DFT results

Compound; Symmetry; Method; Remark; Electronic part of the thermal conductivity at 300 K derived from the electrical resistivity via the W–F law [W m⁻¹ K⁻¹]; B/G; Longitudinal wave speed c_L [km/s]; Shear-wave speed c_s [km/s]; Mean acoustic wave velocity [km/s]; Debye characteristic temperature [K]; Minimum lattice thermal conductivity κ_min [W m⁻¹ K⁻¹]
CaYGe2; Amm2; r2SCAN meta-GGA; metallic, and in good metals electrons carry most of the heat; 15; 1.37; 5.26; 3.20; 3.53; 368; 0.79
AuCuCaGe₂; I4̄m2; r2SCAN meta-GGA; metallic, and in good metals electrons carry most of the heat; 43; 2.87; 4.02; 1.96; 2.20; 246; 0.62